We ran r2SCAN+rVV10 on BaAu2GeSe3S (P1) (at 300 K) and found that its lattice thermal conductivity within one 100 nm grain (a) is 1.1 W/(m K), its lattice thermal conductivity within one 100 nm grain (b) is 0.67 W/(m K) and its lattice thermal conductivity within one 100 nm grain (c) is 0.72 W/(m K).